At the r2SCAN meta-GGA level, Sr2YTaO6 (strontium yttrium tantalate) (space group Fm-3m) shows a conduction-band effective mass of 0.64 m0.
At the r2SCAN meta-GGA level, MgSnP2O7 (space group P-1) shows a conduction-band effective mass of 1.70 m0.
At the r2SCAN meta-GGA level, AmSr2SbO6 (space group P21/c) shows a conduction-band effective mass of 9.80 m0.
At the r2SCAN+rVV10 level, CPONCl2 (space group P21/c) shows a conduction-band effective mass of 3.80 m0.
At the DFT-LDA level, TaAlPbSrO6 (space group F-43m) shows a conduction-band effective mass of 0.42 m0.
According to HSE06 hybrid DFT, In6Se7 (space group P21/m) has a conduction-band effective mass of 0.28 m0.
At the r2SCAN meta-GGA level, X1 phase yttrium monosilicate shows a conduction-band effective mass of 1.90 m0.
At the r2SCAN+rVV10 level, RbPrS2 (space group R-3m) shows a conduction-band effective mass of 0.56 m0.
According to r2SCAN+rVV10, KRb2HTe (space group P4/mmm) has a conduction-band effective mass of 0.46 m0.
According to HSE06 hybrid DFT, Cd2MgSe2Te (space group Imm2) has a conduction-band effective mass of 0.14 m0.
At the SOGGA level, ordered AlAs0.875Sb0.125 (space group I-42m) shows a conduction-band effective mass of 0.30 m0.
According to r2SCAN meta-GGA, NpBa2O5 (space group C2/c) has a conduction-band effective mass of 4.30 m0.
According to r2SCAN+rVV10, Sr2CdP2 (space group Cmc21) has a conduction-band effective mass of 0.22 m0.
According to mTASK, TaNaK2O8 (space group I-42m) has a conduction-band effective mass of 5.69 m0.
At the r2SCAN meta-GGA level, Rb2TiO3 (rubidium metatitanate) (space group Cmcm) shows a conduction-band effective mass of 2.10 m0.
According to r2SCAN+U, Mn3TeO8 (space group P1) has a conduction-band effective mass of 3.00 m0.
At the r2SCAN meta-GGA level, Al2SnB2O6F2 (space group I41/amd) shows a conduction-band effective mass of 1.40 m0.
According to GLLB-SC, wurtzite magnesium selenide (-1.5% [11-20] uniaxial strain) has a conduction-band effective mass of 0.24 m0.
According to r2SCAN meta-GGA, Al3NaRb2F12 (space group R-3m) has a conduction-band effective mass of 0.54 m0.
According to HSE12+SOC, KCuCl2 (space group I-42d) has a conduction-band effective mass of 0.40 m0.
At the r2SCAN meta-GGA level, InTlO2 (space group R-3m) shows a conduction-band effective mass of 0.27 m0.
At the r2SCAN meta-GGA level, GaBe2CuSe4 (space group I-42m) shows a conduction-band effective mass of 0.49 m0.
At the MGGAC level, La3YSe6 (space group P3m1) shows a conduction-band effective mass of 0.76 m0.
According to mBEEF, BiCaBaSbO6 (space group R3) has a conduction-band effective mass of 0.45 m0.